Calculated properties

NiAu2 (I4/mmm); r2SCAN meta-GGA; cell volume V (6 atoms): 91.92 Å³; volume per atom: 15.32 Å³
CuAgCl8 (C2); rev-vdW-DF2 (remark: doubtful: two programs disagree under rev-vdW-DF2); unit cell volume (20 atoms): 541.4 Å³; volume per atom: 27.07 Å³
PbYPuO6 (P-31c); r2SCAN+U; volume of the unit cell (18 atoms): 289.1 Å³
CaCrO3 (Pm-3m); SCAN+rVV10 (remark: not the ground state); unit-cell volume (Z = 1): 52.77 Å³; volume per atom: 10.55 Å³
Sr2GeSe3 (P-3m1); MS0; volume of the conventional unit cell: 170.7 Å³; number of atoms in the cell: 6
tetragonal germanium dioxide; PET-OMat-S (machine-learned potential); unit-cell volume: 58.55 Å³; number of formula units Z: 2
FeHfTe (P-3m1); r2SCAN+rVV10; volume of the unit cell: 140.5 Å³; number of formula units Z: 2
SrIr2Sn2 (I4/mmm); r2SCAN meta-GGA; volume of the unit cell: 223.3 Å³; number of atoms in the cell: 10
Sn2Pt2S6TeSe (Cm); vdW-DF2; unit-cell volume (24 atoms): 603.6 Å³
FeCo2Au4 (R-3m); PET-OMat-S (machine-learned potential); unit-cell volume (hexagonal axes): 323.9 Å³; number of atoms in the cell: 21
RbK2ReO4 (I-4); SCAN+rVV10; unit-cell volume (16 atoms): 299.7 Å³
YAlO3 (yttrium orthoaluminate) (R-3); DFT (PBEsol); unit cell volume (hexagonal axes): 335.8 Å³; number of formula units Z: 6